Simulation summary

formula & symmetry & functional & m_spin(Ti) [μB] \\
\hline
TiOCl & Pmmn & SCAN & 0.65 \\